Calculated properties

When Sr2Ag2Bi2Se3S3 (Pm) is calculated with r²SCAN, the volume of the unit cell (12 atoms) is 314.9 Å³.